Computed values

| formula | symmetry | method | remark | result |
|---|---|---|---|---|
| amorphous Se-Te-As (27 at.% Te and 5 at.% As, balance Se) | - | r²SCAN+rVV10 | a learned potential made the glass | ρ 4.75 g/cm3 |
| CaCoSi2 | P21/m | r2SCAN meta-GGA | - | mass density 3.93 g/cm3; formation energy with respect to competing phases 17 meV atom⁻¹; cohesive energy 4.56 eV per atom; density of states at the Fermi level 0.31 per eV per atom |
| Li5Fe7O3F13 | P1 | r²SCAN+U | - | mass density 3.75 g/cm3; formation energy with respect to competing phases 61 meV atom⁻¹ |
| amorphous Hf84Zr16 oxide | - | r²SCAN+rVV10 | a learned potential made the glass | ρ 8.853 g/cm3; modulus of elasticity 149.079 GPa; average cation coordination number 6.520; average bond distance 2.111 Å; per-atom formation energy -3.713 eV per atom |
| NaSrSbO4 | P2_1/c | r2SCAN meta-GGA | - | mass density 5.11 g/cm3; formation energy with respect to competing phases 22 meV atom⁻¹; cohesive energy 4.60 eV per atom |
| La6Si2N | P2_1/c | r2SCAN meta-GGA | - | mass density 5.67 g/cm3 |
| amorphous Fe-B-Nb (18 at.% B and 6 at.% Nb, balance Fe) | - | r2SCAN meta-GGA | a learned potential made the glass | ρ 7.482 g/cm3; average coordination number 12.25; average bond distance 2.510 Å; per-atom formation energy 0.043 eV per atom |
| TlBe31PTe31 | Cm | r2SCAN meta-GGA | - | mass density 5.07 g/cm3; formation energy with respect to competing phases 26 meV atom⁻¹; cohesive energy 3.46 eV per atom |